compound & space group & experimental value & functional & result \\
\hline
barium rhenium fluoride Ba$_2$ReF$_8$ & #12 & - & r2SCAN & energy above the convex hull 43 meV atom⁻¹; cohesive energy 5.06 eV per atom; ρ 5.07 g/cm^3; E$_{form}$ (SOC) -3.363 eV per atom \\
orthorhombic perovskite potassium manganese fluoride & #62 & KMnF3 (perovskite, Pm-3m): density 3.38 g/cm³ (X-ray density) & r2SCAN+U & energy above the convex hull 0.0 meV atom⁻¹; ρ 3.44 g/cm^3 \\